Simulation summary

- potassium (Im-3m): HSE unit-cell volume (2 atoms) 150.9 Å³, volume per atom 75.47 Å³
- Mg2Y2LuIn (P-3m1): BLYP conventional cell volume (Z = 1) 163.3 Å³, volume per atom 27.22 Å³
- MgZr2Ti (P4/mmm): LAK conventional cell volume 90.21 Å³, number of formula units Z 1, volume per atom 22.55 Å³
- gold(I) chloride (I41/amd): PET-MAD-S 1.6+D3(BJ) (machine-learned potential) unit-cell volume 389.2 Å³, number of formula units Z 8
- hcp Al (P63/mmc): MEAM (force field) volume of the conventional unit cell 33.32 Å³, number of atoms in the cell 2, volume per atom 16.66 Å³
- CZTS (Ama2): PET-MAD-S 1.6 (machine-learned potential) volume of the conventional unit cell (Z = 4) 639.5 Å³
- MnCoP (P4/nmm): r²SCAN+rVV10 unit cell volume 71.76 Å³, number of formula units Z 2
- Pb2SnSSe2 (P-3m1): GGA-PBEsol volume of the unit cell (Z = 1) 160.8 Å³, volume per atom 26.80 Å³
- Nb4NiSi (P4/mcc): r²SCAN cell volume V (12 atoms) 191.3 Å³
- TlAs (Fm-3m): r²SCAN unit cell volume 198.9 Å³, number of formula units Z 4
- HfNbSe4 (P-4m2): GGA-PBE unit-cell volume 137.2 Å³, number of formula units Z 1, volume per atom 22.87 Å³
- CH3GeNO (Pnma): r²SCAN+D3(BJ) unit cell volume (Z = 4) 350.3 Å³, volume per atom 12.51 Å³
- Cr2Rh3 (I4/mmm): r²SCAN conventional cell volume 135.4 Å³, number of atoms in the cell 10
- B5N2PAs2 (R3m): GGA-PBEsol unit cell volume (hexagonal axes, 30 atoms) 302.9 Å³
- cadmium stannate (C2/m): r²SCAN unit cell volume (Z = 2) 188.1 Å³
- SrCu2SiSe4 (I222): r²SCAN unit cell volume (16 atoms) 377.1 Å³